r²SCAN+rVV10 gives orthorhombic Bi$_{2}$Pu (Cmcm, no. 63) a cell volume per atom of 29.6 Å3/atom.